Q: What does r²SCAN+rVV10, quasi-harmonic to first order give for V(PO4)F (#15)?
A: The mean αL (r²SCAN, 300–1000 K) is 7.3 ×10⁻⁶ K⁻¹, the (∂P/∂T)_V at 300 K (r2SCAN) is 1.10 MPa/K, the mode-averaged Gruneisen parameter ⟨γ⟩ at T = 300 K (vdW-corrected r2SCAN) is 0.455 and the r2SCAN-calculated average linear thermal expansivity at T = 300 K is 5.8 ×10⁻⁶ K⁻¹.